compound, space group, system, theory, remark, result, observed
amorphous Hf56Y34Ta10 oxide, -, -, r²SCAN+rVV10, a learned potential made the glass, average BEC of Hf 4.88 e; average BEC of O -2.47 e; average BEC of Ta 5.68 e; average BEC of Y 3.93 e, -
NiTe4O12, P1, -, r²SCAN+U, -, average Bader volume per Ni atom 8.6 Å3; average Bader volume per Te atom 10.0 Å3; average Bader volume per O atom 13.4 Å3, -
half-Heusler SnNiTh, -, -, DFT (r2SCAN), -, highest polar longitudinal optical phonon frequency 160 cm⁻¹, -
(110) Na2Cs2B10O17 surface, C2/c, -, DFT (r2SCAN), -, surface energy 0.48 J/m^2, -
spinel ZnFe2O4, Fd-3m, -, r²SCAN+U and HSE06, -, electronic contribution to the dielectric constant 4.76; ionic part of the relative permittivity 10.4; RI 2.18; optical birefringence 0.000; reflectivity below the band gap 0.138; electronic dipole polarizability 10.0 Å³ per formula unit, "refractive index = 2.36 (franklinite, at 589 nm)"
brookite titanium(IV) oxide, Pbca, copper in an interstitial position, "r²SCAN, against HSE06's band edges", -, "trap depth of the deepest defect level, relative to the nearest band edge 1.43 eV", -
CuAl, Pm-3m, -, DFT (r2SCAN), without LO-TO splitting, highest-frequency Γ mode without LO–TO splitting 265 cm⁻¹, -
CrSnO2, P63/mmc, spins up-down-up-down, MS0, -, net spin moment 0.00 μ_B/atom, -
Al2HfSc4, R-3m, -, DFT (r2SCAN), -, electron occupation of the 3d subshell per scandium atom 1.9; normalized first moment of the occupied Sc 3d projected density of states about E_F -1.21 eV; electron occupation of the 5d subshell per hafnium atom 3.1; normalized first moment of the occupied Hf 5d projected density of states about E_F -1.45 eV; electron occupation of the 3p subshell per aluminum atom 2.7; normalized first moment of the occupied Al 3p projected density of states about E_F -2.06 eV, -
AlCuSeS, Cc, -, DFT (r2SCAN), signs depend on the cell's orientation, d11 -1.3 pC/N; d12 -0.1 pC/N; d13 0.6 pC/N; d15 -2.1 pC/N; d24 2.2 pC/N; d26 -0.1 pC/N, -
Mg2AuN, R-3m, -, DFT (r2SCAN), -, compression modulus 94 GPa, -
amorphous Si0.7Al0.3O1.35N0.34 on GaN, -, -, dielectric-dependent PBE0, a learned potential made the glass, calculated electronic band gap of the insulating layer 7.264 eV, -